DFT results

Q: What does Vashishta (force field) give for α-quartz SiO2 in P3121?
A: The volume of the conventional unit cell (Z = 3) is 113.2 Å³.

Q: What does r²SCAN give for Sc₄CoZn in C2/c?
A: The volume of the conventional unit cell is 486.2 Å³ and the number of formula units Z is 4.

Task: estimate the r²SCAN result for LiTa(BO₃)₂ in R3̄.
Answer: volume of the conventional unit cell (hexagonal axes, Z = 3) 295.5 Å³

Q: What does r²SCAN give for Rb3Li(O2)4 in I4/mmm?
A: The volume of the conventional unit cell is 417.8 Å³, the number of formula units Z is 2 and the volume per atom is 17.41 Å³.

Task: estimate the r²SCAN result for Ba₄Sr₂Ti₂V₃O₁₆ in I4/mmm.
Answer: volume of the conventional unit cell (Z = 2) 685.3 Å³

Q: What does r²SCAN give for Ta₃Mo₄ in I4/mmm?
A: The volume of the conventional unit cell is 231.6 Å³ and the number of formula units Z is 2.

Q: What does r2SCAN+rVV10 give for Hg₃AsS₄Cl in P6₃mc?
A: The volume of the conventional unit cell is 433.8 Å³ and the number of formula units Z is 2.

Task: estimate the PET-OMat-S (machine-learned potential) result for Zr₄CoSe₈ in C2/m.
Answer: volume of the conventional unit cell (Z = 2) 596.9 Å³

Task: estimate the rev-vdW-DF2 result for ordered InTe₀.₅Se₀.₅ in P3m1.
Answer: volume of the conventional unit cell 262.9 Å³ and number of atoms in the cell 8

Task: estimate the GGA-PBEsol result for fluorite-type Al₂Pt.
Answer: volume of the conventional unit cell (Z = 4) 205.8 Å³ and volume per atom 17.15 Å³

Q: What does r²SCAN give for NaNb₃N₄ in P3̄m1?
A: The volume of the conventional unit cell (8 atoms) is 89.92 Å³ and the volume per atom is 11.24 Å³.

Q: What does r²SCAN give for TiTaNb₄N₆ in P6̄m2?
A: The volume of the conventional unit cell (Z = 1) is 125.5 Å³ and the volume per atom is 10.46 Å³.

Task: estimate the r²SCAN result for LaAgZnGa2 in F222.
Answer: volume of the conventional unit cell (20 atoms) 406.3 Å³

Task: estimate the r2SCAN+rVV10 result for C₂₂H₁₂Br₄FeO₂S₁₆ in P1.
Answer: volume of the conventional unit cell 890.3 Å³ and number of formula units Z 1

Task: estimate the r²SCAN result for HoIrCu in Imma.
Answer: volume of the conventional unit cell 200.2 Å³, number of atoms in the cell 12 and volume per atom 16.68 Å³

Q: What does r²SCAN give for Li9NO3 in Pm-3m?
A: The volume of the conventional unit cell is 105.5 Å³ and the number of formula units Z is 1.